- BaTe (P6_3/mmc): r2SCAN+rVV10 electron density of states mass 1.2 m_e, effective density of conduction states at 300 K 3.5e+19 per cm³, distance to the next conduction band 1.71 eV, hole mass 0.39 m_e, hole density of states mass 0.65 m_e, effective density of valence states at 300 K 1.3e+19 per cm³
- FrCe(SO4)2 (P-3): r2SCAN+U electron density of states mass 21 m_e, effective density of conduction states at 300 K 2.4e+21 per cm³, distance to the next conduction band of its spin 0.00 eV, distance to the conduction bottom of the other spin 0.79 eV, hole density of states mass 30 m_e, effective density of valence states at 300 K 4e+21 per cm³
- C3H9Al3NO14P3 (Cc): r2SCAN+rVV10 electron density of states mass 9.8 m_e, effective density of conduction states at 300 K 7.7e+20 per cm³, distance to the next conduction band 0.00 eV, hole mass 20 m_e, hole density of states mass 12 m_e, effective density of valence states at 300 K 1e+21 per cm³
- CsRbSe2 (P-62m): r2SCAN+rVV10 electron density of states mass 0.83 m_e, effective density of conduction states at 300 K 1.9e+19 per cm³, distance to the next conduction band 0.02 eV, hole mass 3.3 m_e, hole density of states mass 11 m_e, effective density of valence states at 300 K 9.2e+20 per cm³
- Ta3NbV4O20 (Pm): DFT (r2SCAN) electron density of states mass 0.80 m_e, effective density of conduction states at 300 K 1.8e+19 per cm³, distance to the next conduction band 0.05 eV, hole mass 2.8 m_e, hole density of states mass 4.8 m_e, effective density of valence states at 300 K 2.6e+20 per cm³
- Na4GeS4 (P-42_1c): DFT (r2SCAN) electron density of states mass 0.80 m_e, effective density of conduction states at 300 K 1.8e+19 per cm³, distance to the next conduction band 0.07 eV, hole mass 1.6 m_e, hole density of states mass 2.5 m_e, effective density of valence states at 300 K 9.9e+19 per cm³
- BaPdCr2O8 (P-3): DFT (r2SCAN) electron density of states mass 10 m_e, effective density of conduction states at 300 K 8.1e+20 per cm³, distance to the next conduction band of its spin 0.00 eV, distance to the conduction bottom of the other spin 0.45 eV, hole mass 3.2 m_e, hole density of states mass 3.7 m_e
- Rb2V4O9 (P4_2/m): r2SCAN+U electron density of states mass 18 m_e, effective density of conduction states at 300 K 1.9e+21 per cm³, distance to the next conduction band of its spin 0.00 eV, hole mass 17 m_e, hole density of states mass 17 m_e, effective density of valence states at 300 K 1.7e+21 per cm³